Simulation summary

MgMn$_4$S$_8$ (space group R$\bar{3}$m) by r2SCAN => closest Mn–S contact distance 2.37 Å, closest Mg–S contact distance 2.55 Å
SiGe (space group P2$_1$), -1% strain applied along the [100] axis by r2SCAN => cell length a 5.748 Å, b-axis length 6.952 Å, unit-cell edge length c 5.824 Å, density ρ 4.311 g/cm3, nearest-neighbor distance averaged over all atoms 2.405 Å, distance from germanium to the closest atom in its first coordination shell 2.401 Å
TiAl3-type NbGa$_3$ by r2SCAN => Bader volume averaged over Nb sites 15.8 Å³, Bader volume averaged over Ga sites 15.6 Å³
CaMg5Pt2 (space group Immm) by r2SCAN => imaginary dielectric function ε$_2$ (interband only) at 0.5 eV 83, imaginary dielectric function ε$_2$ (interband only) at 0.75 eV 44, imaginary dielectric function ε$_2$ (interband only) at 1 eV 31, imaginary dielectric function ε$_2$ (interband only) at 1.25 eV 22, imaginary dielectric function ε$_2$ (interband only) at 1.5 eV 17, imaginary dielectric function ε$_2$ (interband only) at 2 eV 10